{"formula": "C2/c Nb2O5(100) on Pbca HfO2(011)", "xc": "r2SCAN+rVV10", "ideal work of separation [J m-2]": 1.89, "shortest film–substrate distance [Å]": 2.00, "dipole potential step across the interface [eV]": 0.64}
{"formula": "Zr₄In₂BN", "sg": "P3̄m1", "xc": "r2SCAN+rVV10", "cell volume per atom [Å^3/atom]": 18}
{"formula": "WCu₄", "sg": "R3̄m", "xc": "DFT (PBEsol)", "density of states within about 0.2 eV of the Fermi energy [states/eV per atom]": 0.439, "G_H [GPa]": 27.85, "E_VRH [GPa]": 79.60, "single-crystal elastic constant C11 [GPa]": 250.0, "single-crystal elastic constant C12 [GPa]": 215.1, "single-crystal elastic constant C13 [GPa]": 112.1}
{"formula": "Ca₃Nd₂PuN₆", "sg": "C2/m", "xc": "r2SCAN meta-GGA", "electron effective mass along the b axis [m₀]": 4.7, "electron mass 2° off the [101̄] direction [m₀]": 5.2, "electron mass 2° off the [101] direction [m₀]": 14}